First-principles data

| crystal | symmetry | system | functional | remark | result |
|---|---|---|---|---|---|
| Sr2NiAuAl4 | Pm | - | HSE | - | density of states within about 0.4 eV of the Fermi level 0.364 states/eV per atom |
| Al2BiP | I-42d | - | HSE06 with spin-orbit coupling where it matters, averaged at 300 K, over all directions | - | mean hole mass in HSE06 0.55 mₑ |
| zinc-blende BN | - | He_i migration, neutral charge state | HSE | this method missed its lab check | migration barrier (in all three dimensions) 2.40 eV |
| Ca2MnTiO6 | I4/m | - | r²SCAN+U | - | gap slope with pressure 32.5 meV/GPa; calculated gap slope with log volume -6.28 eV; calculated least direct gap slope with log volume -6.28 eV; log moment slope with log volume 0.41; hydrostatic bulk modulus 193 GPa |
| La4PdSe3 | P2/c | - | r²SCAN+rVV10 | - | resistivity times mean free path along worst axis 52.0 ×10⁻¹⁶ Ω m² |
| AgMnO3 | Cmmm | - | r²SCAN+U | - | mean interband ε2 from 800 to 2500 nm 5.0 |
| CsLiF2 | C2/c | - | r²SCAN shifted to the HSE06 gap | - | onset of direct absorption at 1 per μm 8.66 eV; calculated onset above band gap 0.10 eV; onset of direct absorption at 10 per μm 9.27 eV; direct absorption at 589 nm 0.00 per μm; efficiency of an ideal solar cell 0.5 μm thick by direct absorption 0.0 % |
| CaCo3(CO3)4 | P1 | - | r²SCAN+U | without LO-TO splitting | highest zone-center phonon 1491 cm-1 |
| Ba2Mg2P3 | C2/m | at T = 300 K | r²SCAN+rVV10 | - | lattice thermal conductivity within one 100 nm grain (a) 1.6 W/(m K); lattice thermal conductivity within one 100 nm grain (b) 2.9 W/(m K); lattice thermal conductivity within one 100 nm grain (c) 1.5 W/(m K) |
| CuMgInTe3 | Cm | at T = 300 K | r²SCAN+rVV10 | - | cubic forces at classical thermal displacements percent of harmonic 22; four phonon percent of heat carrying phonons scattering 19; tunnelling percent of conductivity 1 |
| MgGaON | Pca21 | at T = 300 K | r²SCAN | - | lattice thermal conductivity within one 100 nm grain (a) 22 W/(m K); lattice thermal conductivity within one 100 nm grain (b) 16 W/(m K); lattice thermal conductivity within one 100 nm grain (c) 30 W/(m K) |
| Pb(001)/MgO(001) | - | - | r²SCAN+rVV10 with HSE06 band edges | - | electron barrier 3.88 eV |
| amorphous O-Hf (33.3 at.% Hf, balance O) | - | Os_Hf, site-to-site average | HSE | this method missed its lab check; a learned potential made the glass | vertical level above valence band (charge 0 to +1) 1.72 eV; vertical level below conduction band (charge 0 to +1) 3.89 eV; vertical level above valence band (charge 0 to -1) 4.46 eV; vertical level below conduction band (charge 0 to -1) 1.15 eV; vertical level above valence band (charge -1 to 0) 2.40 eV; vertical level below conduction band (charge -1 to 0) 3.22 eV |
| SrMg6Sn2 | P4/mmm | 119Sn Mössbauer spectrum | r²SCAN | - | isomer shift against CaSnO3 or SnO2 (Sn) 2.05 mm/s; quadrupole splitting (Sn) -1.35 mm/s; field gradient Vzz (Sn) 16.3 ×10²¹ V/m²; field gradient's asymmetry (Sn) 0.00 |
| K3PaBr6 | P21/c | - | r²SCAN+rVV10 | - | electrons per atom (filled shells, Br 4p) 5.5; band centre from the valence band top (filled shells, Br 4p) -5.17 eV |
| MnNi8 | I4/mmm | - | r²SCAN | - | plasma frequency 5.79 eV; rms Fermi velocity 4.13 ×10⁵ m/s; resistivity times mean free path 8.55 ×10⁻¹⁶ Ω m²; lowest plasma frequency 5.68 eV; highest plasma frequency 5.84 eV; resistivity times mean free path along best axis 8.54 ×10⁻¹⁶ Ω m² |
| Rh8Ir | I4/mmm | - | r²SCAN | - | volume 13.8 Å³/atom |
| HgInPSe | R3m | at T = 300 K | r²SCAN+rVV10 | - | median free path (heat carriers) 13 nm; median speed (heat carriers) 1.7 km/s; median lifetime (heat carriers) 6.9 ps |
| Chevrel MgMo6S8 | - | - | r²SCAN | - | resistivity times mean free path along worst axis 35.5 ×10⁻¹⁶ Ω m² |
| PbFCl-type NdSeF | - | at T = 300 K | r²SCAN | - | frequency below which heat is carried in 100 nm grains (50%) 80 cm-1; frequency below which heat is carried in 100 nm grains (90%) 179 cm-1 |
| K2Pd2CoS4 | Fmmm | FM | r²SCAN | - | largest spin moment on one atom 1.066 μB |
| Hg3Tl | Pm-3m | - | r²SCAN | metallic, and in good metals electrons carry most of the heat | bulk over shear modulus 9.64; longitudinal sound speed 1.60 km/s; transverse sound speed 0.48 km/s; mean sound speed 0.55 km/s; Debye temperature 54 K; minimum lattice thermal conductivity 0.16 W/(m K) |
| TbGaTeO6 | P312 | - | r²SCAN | - | electron mass (in the ab plane) 0.47 m_e; electron mass (along c) 0.51 m_e |
| HfTi2Se | Cmcm | - | r²SCAN | - | colour CIELAB (L*) 77; colour CIELAB (a*) 2; colour CIELAB (b*) 3; colour CIELAB (C*) 4 |
| RhCuAg | P4/nmm | - | r²SCAN | - | permittivity at 633 nm (ε1) -18; permittivity at 633 nm (ε2) 21 |
| BiRh3Te5 | P2/m | - | r²SCAN | - | nearest neighbours (Rh–Te) 2.63 Å; nearest neighbours (Bi–Rh) 2.74 Å |
| NpTeO6 | R-3 | - | r²SCAN | - | formation energy -1.94 eV/atom |
| 3C-SiC | - | (V_C–O_C) defect complex | HSE | - | net spin moment (charge +4) 0 μB; net spin moment (charge +3) 1 μB; net spin moment (charge +2) 0 μB; net spin moment (charge +1) 1 μB; net spin moment (charge 0) 0 μB |
| Sc12RhIn3 | P4/mmm | - | r²SCAN | - | states at the Fermi level 0.75 per eV per atom |
| MgY on AlGaN2(10-10) | - | - | r²SCAN with HSE06 band edges | this method failed its lab check | electron barrier 1.80 eV; hole barrier 2.38 eV |
| Sn3GeO8 | Immm | O_i | r²SCAN with HSE06 band edges | - | emission width at 300 K (electron capture at charge +1) 0.70 eV |
| Na3CoO3 | P-1 | (11-2)-oriented surface, top layer Na, then O, from the bulk band edges | r²SCAN+U | - | surface ionization energy 3.88 eV |